Computed values

Compound & System & Method & Remark & Highest thermodynamically stable charge state [e] & Lowest stable charge state q$_{min}$ [e] \\
\hline
ferroelectric orthorhombic hafnium(IV) oxide & $\mathrm{H_{i}}$ center & hybrid DFT (HSE06) & shallow levels aren't counted & 1 & -1 \\